Calculated properties

Crystal	Space group	Functional	Result
Li$_2$NaSF	P3m1, trigonal	r2SCAN+rVV10	conventional cell volume 72.60 Å³; number of atoms in the cell 5
Bi$_2$CoY$_6$	P$\bar{6}$2m, hexagonal	revTPSS	unit cell volume (9 atoms) 244.8 Å³